DFT results

* cubic Ag(110)/rhombohedral BaSiF<sub>6</sub>(11-20): r²SCAN+rVV10 (remark: this method failed a lab check: work of separation) work of separation W<sub>sep</sub> 0.376 J m-2
* HfFe<sub>4</sub>Al (space group F-43m, no. 216): r²SCAN slope of ln(magnetic moment) vs. ln(volume) 1.52, bulk modulus 137 GPa
* Rh<sub>3</sub>In<sub>4</sub> (space group R-3m, no. 166): r²SCAN Drude plasma energy ħΩ_p 4.97 eV, RMS Fermi velocity 6.10 ×10⁵ m/s, ρ<sub>0</sub> × λ 12.7 ×10⁻¹⁶ Ω m², min. plasma freq. 4.00 eV, maximum Drude plasma frequency 5.39 eV, ρ<sub>0λ</sub> along the best axis 10.5 ×10⁻¹⁶ Ω m²
* Lu<sub>3</sub>Ti/a-ZrO<sub>2</sub> gate stack: r²SCAN (remark: a learned potential made the glass) vacuum work function of the separated metal slab 3.187 eV, rigid work of separation 4.862 J m-2
* vertical SnS<sub>2</sub>/MgPSe<sub>3</sub> heterostructure of monolayers: r²SCAN+rVV10 binding energy per unit area 11.9 meV/Å², separation between the two sheets 3.55 Å, interface dipole Δ 0.0422 eV
* MgV<sub>4</sub>O<sub>10</sub> (space group Pm, no. 6): r²SCAN+U bulk elastic modulus 89 GPa
* FeN<sub>3</sub>O<sub>3</sub>Br (space group P6<sub>3</sub>mc, no. 186): LDA mean atomic volume 16.0 A^3/atom
* Au<sub>2</sub>InSn<sub>2</sub> (space group P2<sub>1</sub>/m, no. 11): r²SCAN N(E<sub>F</sub>) including spin-orbit coupling 0.40 per eV per atom
* Mg3Au2In3 (space group P-62m): r²SCAN unscreened Drude plasma energy 7.01 eV, smallest principal Drude plasma energy ħω_p 6.76 eV, ħω of the lowest plasmon 10.66 eV, plasmonic figure of merit −ε′/ε″ at 633 nm 1.8, total solar absorptance of an opaque surface 16 %, visible light transmittance of a 10 nm film 18 %
* vertical WSTe/MoTeS heterostructure of monolayers: r²SCAN+rVV10 with HSE06 band edges (remark: unreliable, as it has next to no gap; this method failed a lab check: barrier for holes) valence-band edge of MoTeS above that of WSTe -1.151 eV
* VRh4Zn2In (space group P4/mmm): r²SCAN absorption cross section per particle volume (C<sub>abs</sub>/V) for a small sphere immersed in water, 400 to 700 nm 8.8 μm²/μm³, absorption cross section per particle volume (C<sub>abs</sub>/V) for a small sphere immersed in water, 700 to 1350 nm 3.4 μm²/μm³
* ScAlWO<sub>6</sub> (space group P-31c, no. 163), T/K = 300: r²SCAN a-axis κ<sub>ph</sub> within one 100 nm crystallite 4.5 W m-1 K-1, single-grain lattice thermal conductivity κ<sub>l</sub> (b axis, 100 nm grain) 4.5 W m-1 K-1, κ<sub>L</sub> ∥ c (within one 100 nm grain) 4.2 W m-1 K-1